Simulation summary

When MgZr₄In₅ (P4/mmm, No. 123) is calculated with PET-OMAD-S (machine-learned potential) (remark: without LO-TO splitting), the highest optical phonon frequency at Γ is 227 cm-1.
We ran r²SCAN on Sc2SeS2 (Fdd2) and found that its hole effective mass m_h* harmonically averaged over directions is 0.490 m0, its polycrystalline shear modulus in the Voigt-Reuss-Hill approximation is 39.42 GPa, its E_VRH is 96.39 GPa, its highest zone-center phonon frequency of the computed cell is 349.6 cm-1, its mixing energy relative to Sc₂S₃ and Sc₂Se₃ in the Fddd structure is 7.994 meV per atom and its ν_VRH is 0.223.
When RuSi₆₄ (P4̄3m, No. 215) is calculated with r²SCAN, the rigidity modulus is 66.2 GPa, the Young modulus is 162 GPa, the Poisson's coefficient ν is 0.22, the ρ_calc is 2.44 g/cm³, the modulus of hydrostatic compression is 97.5 GPa and the elastic anisotropy (universal index) is 0.22.
When a configurationally random alloy of Ga₀.₉₃₈V₀.₀₆₂N (P6₃mc, No. 186) is calculated with r²SCAN, the alloy mixing energy E_mix is 34.1 meV per atom, the mixing enthalpy interaction parameter is 1.163 eV per shared site, the ρ_calc is 6.00 g/cm³ and the unit-cell volume increase over the Vegard value is 1.1 %.